r²SCAN and r²SCAN+rVV10 run on Sr4SbPO (space group I4mm) (remark: signs depend on the cell's orientation) finished: ions' part of the Pockels coefficient (r13) = 1.33 pm/V, ions' part of the Pockels coefficient (r33) = -0.67 pm/V, ions' part of the Pockels coefficient (r51) = 0.70 pm/V
DFT-HSE06 run on AgAsO2 (space group C2) finished: calculated band gap = 3.64 eV
HISS run on rock-salt silver chloride, on the r2SCAN structure finished: calculated least direct gap = 5.30 eV; vs experiment: smallest direct gap 5.15 eV
DFT-r2SCAN run on KCdAsF6 (space group P312) finished: calculated band gap = 4.62 eV